Task: estimate the DFT (r2SCAN) result for orthorhombic ordered YIn1.5Al1.5 (space group Pmmm, orthorhombic).
Answer: energy above hull 61 meV/atom, cohesive energy 3.71 eV/atom, states at Fermi level 0.38 per eV per atom, unenhanced Sommerfeld coefficient 3.60 mJ/(mol K²) and density 5.75 g/cm³

Task: estimate the DFT (r2SCAN) result for SrGa4O7 (space group C2/c).
Answer: vibrational entropy (50 K) 19 J/(mol K), vibrational entropy (100 K) 70 J/(mol K), vibrational entropy (200 K) 168 J/(mol K), vibrational entropy (298 K) 250 J/(mol K), vibrational entropy (600 K) 427 J/(mol K) and vibrational entropy (1000 K) 571 J/(mol K)

Q: What does DFT (r2SCAN) give for orthorhombic SrLa4N5 (space group Immm, orthorhombic)?
A: The energy above hull is 61 meV/atom, the cohesive energy is 5.45 eV/atom, the states at Fermi level is 0.61 per eV per atom, the unenhanced Sommerfeld coefficient is 14.5 mJ/(mol K²) and the density is 6.38 g/cm³.

Q: What does PBEsol+DMFT give for rhombohedral MoV2S6 (space group R-3, rhombohedral) (uniaxial strain ∥ [11-20]: +2.4%)?
A: The electronic heat capacity coefficient γ is 23.031 mJ/(mol K²).

Q: What does r2SCAN+U give for monoclinic SFRO (Sr2FeReO6) (space group C2/m, monoclinic)?
A: The energy above hull is 0.0 meV/atom, the states at Fermi level is 0.22 per eV per atom, the unenhanced Sommerfeld coefficient is 5.1 mJ/(mol K²), the density is 6.85 g/cm³ and the formation energy with spin-orbit coupling is -2.483 eV/atom.

Task: estimate the DFT (r2SCAN) result for Sc2PtAl3 (space group P63/mmc).
Answer: energy above hull 0.0 meV/atom, cohesive energy 4.98 eV/atom, states at Fermi level 0.62 per eV per atom, unenhanced Sommerfeld coefficient 8.70 mJ/(mol K²), density 5.86 g/cm³ and formation energy with spin-orbit coupling -0.891 eV/atom

Task: estimate the r2SCAN+rVV10 result for orthorhombic YSe3 (space group Cmcm, orthorhombic).
Answer: energy above hull 17 meV/atom, cohesive energy 4.49 eV/atom, states at Fermi level 0.18 per eV per atom, unenhanced Sommerfeld coefficient 1.68 mJ/(mol K²) and density 5.86 g/cm³

Q: What does ab initio molecular dynamics (r2SCAN, at a learned potential's melting point) give for tetragonal CsCaBi (space group P4/nmm, tetragonal)?
A: The heat of fusion by ab initio dynamics is 75.6 kJ/mol, the volume of the crystal at the calculated melting point, by ab initio dynamics is 52.93 Å³ per atom, the density of the melt at the calculated melting point, by ab initio dynamics is 3.46 g/cm³ and the density of states at the Fermi level of the melt at the calculated melting point, by ab initio dynamics is 0.26 per eV and atom.

Q: What does PBEsol+DMFT give for a (001) slab of orthorhombic Co3Si (space group Cmcm, orthorhombic) (10.9 Å thick layer)?
A: The electronic heat capacity coefficient γ is 67.40 mJ/(mol K²).

Q: What does PBEsol+DMFT give for hexagonal niobium monosulfide (NbS) (space group P-6m2, hexagonal)?
A: The electronic heat capacity coefficient γ is 3.698 mJ/(mol K²).

Task: estimate the DFT (r2SCAN) result for rhombohedral LaPt2Zn (space group R-3m, rhombohedral).
Answer: energy above hull 25 meV/atom, cohesive energy 5.19 eV/atom, states at Fermi level 0.29 per eV per atom, unenhanced Sommerfeld coefficient 2.76 mJ/(mol K²), density 11.93 g/cm³ and formation energy with spin-orbit coupling -0.956 eV/atom

Q: What does DFT (r2SCAN) give for tetragonal ordered Mg0.875Cd0.0625Zn0.0625O (space group P4/mmm, tetragonal)?
A: The vibrational entropy (50 K) is 0.6 J/(mol K), the vibrational entropy (100 K) is 4.0 J/(mol K), the vibrational entropy (200 K) is 17.2 J/(mol K), the vibrational entropy (298 K) is 30.6 J/(mol K), the vibrational entropy (600 K) is 60.6 J/(mol K) and the vibrational entropy (1000 K) is 85.0 J/(mol K).

Task: estimate the DFT (r2SCAN) result for CoNiSi (space group Pnma).
Answer: energy above hull 6 meV/atom, cohesive energy 5.10 eV/atom, states at Fermi level 0.53 per eV per atom, unenhanced Sommerfeld coefficient 3.75 mJ/(mol K²) and density 7.58 g/cm³

Task: estimate the DFT (r2SCAN) result for monoclinic ScPdAu4 (space group C2/m, monoclinic).
Answer: energy above hull 44 meV/atom, cohesive energy 4.13 eV/atom, states at Fermi level 0.42 per eV per atom, unenhanced Sommerfeld coefficient 5.94 mJ/(mol K²), density 15.07 g/cm³ and formation energy with spin-orbit coupling -0.513 eV/atom

Q: What does DFT (r2SCAN) give for cubic ZrRhCuSn (space group F-43m, cubic)?
A: The energy above hull is 58 meV/atom, the cohesive energy is 5.14 eV/atom, the states at Fermi level is 0.21 per eV per atom, the unenhanced Sommerfeld coefficient is 1.96 mJ/(mol K²), the density is 9.34 g/cm³ and the formation energy with spin-orbit coupling is -0.568 eV/atom.

Task: estimate the DFT (r2SCAN) result for triclinic NbV2Mo6 (space group P-1, triclinic).
Answer: energy above hull 54 meV/atom, cohesive energy 5.58 eV/atom, states at Fermi level 0.54 per eV per atom, unenhanced Sommerfeld coefficient 11.34 mJ/(mol K²) and density 9.27 g/cm³